Within DFT (r2SCAN), LaMgPdZn2 (Imm2, No. 44) is found to have an electric field gradient Vzz at La of 5.27 ×10²¹ V/m², a La-site field-gradient asymmetry parameter of 0.43, a magnitude of CQ(La) of 26.3 MHz, a position of the highest-frequency peak in the lanthanum NQR spectrum of 5.52 MHz, an electric field gradient Vzz at Mg of -0.77 ×10²¹ V/m² and a Mg-site field-gradient asymmetry parameter of 0.39. Within DFT (r2SCAN), Ti6CuC4 (Cmcm, No. 63) is found to have an electric field gradient Vzz at Cu of -4.35 ×10²¹ V/m², a Cu-site field-gradient asymmetry parameter of 0.32, a magnitude of CQ(Cu) of 23.1 MHz and a position of the highest-frequency peak in the copper NQR spectrum of 11.8 MHz.